silver aluminum sulfide (AgAlS2) (No. 166) / WC / unit cell volume (hexagonal axes): 234.8 Å³ / number of formula units Z: 3 / volume per atom: 19.57 Å³
Ba(ClO4)2 (C2/m) / r2SCAN / unit cell volume: 305.8 Å³ / number of formula units Z: 2
Co-Pd compound CoPd (No. 187) / PBEsol / unit cell volume: 25.56 Å³ / number of formula units Z: 1
1T-HfS2 / PET-OMat-S+D3(BJ) (machine-learned potential) / unit cell volume (Z = 1): 64.48 Å³
barium lanthanum ruthenium oxide (Ba2LaRuO6) (No. 148) / SevenNet-0 (machine-learned potential) (remark: not the ground state) / unit cell volume (hexagonal axes, Z = 3): 484.1 Å³
cadmium mercury telluride (Cd2HgTe3) (No. 36) / HSEsol / unit cell volume: 816.5 Å³ / number of formula units Z: 4
Sr (No. 225) / LAK / unit cell volume: 228.8 Å³ / number of atoms in the cell: 4 / volume per atom: 57.20 Å³
La-Fe-Ni-Au compound La3FeNiAu2 (No. 8) / PBEsol (remark: not the ground state) / unit cell volume: 325.7 Å³ / number of formula units Z: 2